Simulation summary

With r2SCAN+rVV10, we obtain for Ba4SnSbO [Cmcm] an energy above the hull (EAH) of 82 meV/atom, a cohesive energy (E_coh) of 4.12 eV per atom, a total DOS at the Fermi energy of 0.43 per eV per atom, a band-structure Sommerfeld coefficient γ_band of 7.14 mJ/(mol K²), a crystallographic density Dx of 5.26 g/cm³ and a formation energy with SOC of -1.552 eV per atom.

Calculations on Sr2MgGa3Al4 [P-4m2] with DFT-r2SCAN yield an energy above the hull (EAH) of 42 meV/atom, a cohesive energy (E_coh) of 3.17 eV per atom, a total DOS at the Fermi energy of 0.21 per eV per atom, a band-structure Sommerfeld coefficient γ_band of 5.0 mJ/(mol K²) and a crystallographic density Dx of 3.92 g/cm³.

With DFT-r2SCAN, we obtain for La6CoIn2N [P-1] an energy above the hull (EAH) of 108 meV/atom, a cohesive energy (E_coh) of 4.37 eV per atom, a total DOS at the Fermi energy of 0.53 per eV per atom, a band-structure Sommerfeld coefficient γ_band of 12.6 mJ/(mol K²) and a crystallographic density Dx of 6.44 g/cm³.

With DFT-r2SCAN, we obtain for Sc3HfIn [P2_1/m] an energy above the hull (EAH) of 76 meV/atom, a cohesive energy (E_coh) of 4.40 eV per atom, a total DOS at the Fermi energy of 0.80 per eV per atom, a band-structure Sommerfeld coefficient γ_band of 9.45 mJ/(mol K²), a crystallographic density Dx of 6.19 g/cm³ and a formation energy with SOC of -0.233 eV per atom.

Calculations on Cr3Pt [Pm-3n] with DFT-r2SCAN yield an energy above the hull (EAH) of 93 meV/atom, a cohesive energy (E_coh) of 4.18 eV per atom, a total DOS at the Fermi energy of 0.59 per eV per atom, a band-structure Sommerfeld coefficient γ_band of 5.56 mJ/(mol K²), a crystallographic density Dx of 10.45 g/cm³ and a formation energy with SOC of -0.147 eV per atom.

Calculations on FePt2Be [P4/mmm] with DFT-r2SCAN yield an energy above the hull (EAH) of 0.0 meV/atom, a cohesive energy (E_coh) of 5.53 eV per atom, a total DOS at the Fermi energy of 0.34 per eV per atom, a band-structure Sommerfeld coefficient γ_band of 3.20 mJ/(mol K²), a crystallographic density Dx of 14.96 g/cm³ and a formation energy with SOC of -0.556 eV per atom.

With r2SCAN+U, we obtain for CuFe(PO4)2 [P1] an energy above the hull (EAH) of 113 meV/atom, a total DOS at the Fermi energy of 0.14 per eV per atom, a band-structure Sommerfeld coefficient γ_band of 4.1 mJ/(mol K²) and a crystallographic density Dx of 3.64 g/cm³.

With r2SCAN+rVV10, we obtain for NaPu2Cl8 [C2/m] an energy above the hull (EAH) of 31 meV/atom, a cohesive energy (E_coh) of 3.98 eV per atom, a total DOS at the Fermi energy of 0.95 per eV per atom, a band-structure Sommerfeld coefficient γ_band of 24.8 mJ/(mol K²), a crystallographic density Dx of 4.25 g/cm³ and a formation energy with SOC of -2.247 eV per atom.

Calculations on CaNiAl3 [P2_1/m] with DFT-r2SCAN yield an energy above the hull (EAH) of 38 meV/atom, a cohesive energy (E_coh) of 3.96 eV per atom, a total DOS at the Fermi energy of 0.42 per eV per atom, a band-structure Sommerfeld coefficient γ_band of 5.00 mJ/(mol K²) and a crystallographic density Dx of 3.33 g/cm³.

With DFT-r2SCAN, we obtain for TiTa2Fe3 [P4/mmm] an energy above the hull (EAH) of 40 meV/atom, a cohesive energy (E_coh) of 5.87 eV per atom, a total DOS at the Fermi energy of 0.55 per eV per atom, a band-structure Sommerfeld coefficient γ_band of 7.74 mJ/(mol K²), a crystallographic density Dx of 11.42 g/cm³ and a formation energy with SOC of -0.111 eV per atom.

Calculations on Pd2Pt8In [C2/m] with DFT-r2SCAN yield an energy above the hull (EAH) of 24 meV/atom, a cohesive energy (E_coh) of 5.26 eV per atom, a total DOS at the Fermi energy of 1.22 per eV per atom, a band-structure Sommerfeld coefficient γ_band of 31.8 mJ/(mol K²), a crystallographic density Dx of 18.34 g/cm³ and a formation energy with SOC of -0.154 eV per atom.

With DFT-r2SCAN, we obtain for Pt9Cu2In [P4/mmm] an energy above the hull (EAH) of 18 meV/atom, a cohesive energy (E_coh) of 5.33 eV per atom, a total DOS at the Fermi energy of 0.82 per eV per atom, a band-structure Sommerfeld coefficient γ_band of 23.0 mJ/(mol K²), a crystallographic density Dx of 18.41 g/cm³ and a formation energy with SOC of -0.198 eV per atom.